Calculated properties

We ran r2SCAN with spin–orbit coupling on holes in CuBSe2 (C2/m) (remark: The undoped crystal's own electrons and holes change the coefficient by 10 μV/K or more up to 10²¹ per cm³ at 300 K, up to 10²¹ at 600 K and up to 10²¹ at 900 K, and the second set's often at heavier doping and lower temperature too. Those values hang on the overlap, and on giving electrons and holes the same relaxation time. r2SCAN can close a real gap) and found that its highest power factor normalised by the relaxation time at room temperature is 2.7 ×10¹⁰ W/(m K² s), its highest power factor normalised by the relaxation time at 600 K is 7.6 ×10¹⁰ W/(m K² s) and its highest power factor normalised by the relaxation time at 900 K is 10 ×10¹⁰ W/(m K² s).
We ran r2SCAN with spin–orbit coupling on electrons in Bi2ZnO4 (C2/m) and found that its highest power factor normalised by the relaxation time at room temperature is 7.2 ×10¹⁰ W/(m K² s), its highest power factor normalised by the relaxation time at 600 K is 16 ×10¹⁰ W/(m K² s) and its highest power factor normalised by the relaxation time at 900 K is 26 ×10¹⁰ W/(m K² s).
When hole carriers in MgHg4S5 (I-4m2) is calculated with r2SCAN with spin–orbit coupling (remark: The undoped crystal's own electrons and holes change the coefficient by 10 μV/K or more up to 10¹⁹ per cm³ at 600 K and up to 10¹⁹ at 900 K, and the second set's often at heavier doping and lower temperature too. Those values, of which some even have their sign reversed, hang on the gap, and on giving electrons and holes the same relaxation time. r2SCAN usually makes a gap too narrow), the highest power factor normalised by the relaxation time at room temperature is 7.8 ×10¹⁰ W/(m K² s), the highest power factor normalised by the relaxation time at 600 K is 19 ×10¹⁰ W/(m K² s) and the highest power factor normalised by the relaxation time at 900 K is 35 ×10¹⁰ W/(m K² s).
We ran r2SCAN with spin–orbit coupling on conduction electrons in okayamalite (Ca2SiB2O7) and found that its highest power factor normalised by the relaxation time at room temperature is 3.2 ×10¹⁰ W/(m K² s), its highest power factor normalised by the relaxation time at 600 K is 8.6 ×10¹⁰ W/(m K² s) and its highest power factor normalised by the relaxation time at 900 K is 15 ×10¹⁰ W/(m K² s).
When conduction electrons in LiCaN (Pnma) is calculated with r2SCAN with spin–orbit coupling, the largest ratio of power factor to scattering time at 900 K with a thermopower of at least 100 μV/K in magnitude is 12 ×10¹⁰ W/(m K² s).
We ran HSE06 with spin–orbit coupling on electrons in SrIn2P2 (R-3m) and found that its highest power factor normalised by the relaxation time at room temperature is 30 ×10¹⁰ W/(m K² s), its highest power factor normalised by the relaxation time at 600 K is 75 ×10¹⁰ W/(m K² s) and its highest power factor normalised by the relaxation time at 900 K is 120 ×10¹⁰ W/(m K² s).
When conduction electrons in BeCdGe2P4 (I-4) is calculated with r2SCAN with spin–orbit coupling, the largest ratio of power factor to scattering time at room temperature with a thermopower of at least 100 μV/K in magnitude is 7.5 ×10¹⁰ W/(m K² s).
When conduction electrons in YWN3 (Ama2) is calculated with HSE06 with spin–orbit coupling, the highest power factor normalised by the relaxation time at room temperature is 7.5 ×10¹⁰ W/(m K² s), the highest power factor normalised by the relaxation time at 600 K is 14 ×10¹⁰ W/(m K² s) and the highest power factor normalised by the relaxation time at 900 K is 20 ×10¹⁰ W/(m K² s).
When hole carriers in SrSnGeO5 (C2/c) is calculated with HSE06 with spin–orbit coupling, the highest power factor normalised by the relaxation time at room temperature is 15 ×10¹⁰ W/(m K² s), the highest power factor normalised by the relaxation time at 600 K is 20 ×10¹⁰ W/(m K² s) and the highest power factor normalised by the relaxation time at 900 K is 20 ×10¹⁰ W/(m K² s).
We ran HSE06 with spin–orbit coupling on electrons in Al4CO4 (Cmc21) and found that its highest power factor normalised by the relaxation time at 600 K is 7.2 ×10¹⁰ W/(m K² s) and its highest power factor normalised by the relaxation time at 900 K is 13 ×10¹⁰ W/(m K² s).
When hole carriers in magnesium hexafluorogermanate (Fm-3m) is calculated with r2SCAN with spin–orbit coupling, the highest power factor normalised by the relaxation time at room temperature is 36 ×10¹⁰ W/(m K² s), the highest power factor normalised by the relaxation time at 600 K is 50 ×10¹⁰ W/(m K² s) and the highest power factor normalised by the relaxation time at 900 K is 53 ×10¹⁰ W/(m K² s).
When electrons in Sr3In(BO3)3 (R-3) is calculated with r2SCAN with spin–orbit coupling, the highest power factor normalised by the relaxation time at room temperature is 3.1 ×10¹⁰ W/(m K² s), the highest power factor normalised by the relaxation time at 600 K is 8.4 ×10¹⁰ W/(m K² s) and the highest power factor normalised by the relaxation time at 900 K is 14 ×10¹⁰ W/(m K² s).